Compound, Symmetry, Functional, Result
LiVF6, "P21, no. 4", r2SCAN+U+rVV10, "barrier to sliding 1.08 meV/Å²; barrier to sliding, at the harder gap if there are two 1.08 meV/Å²"
TaS5, "P21/m, no. 11", rev-vdW-DF2, "barrier to sliding 4.44 meV/Å²; barrier to sliding, at the harder gap if there are two 4.44 meV/Å²"
MnHfBr6, P-31c, r2SCAN+rVV10, "barrier to sliding 1.35 meV/Å²; barrier to sliding, at the harder gap if there are two 1.35 meV/Å²"
1T-PtSe2, "P-3m1, no. 164", r2SCAN+rVV10, barrier to sliding 4.14 meV/Å²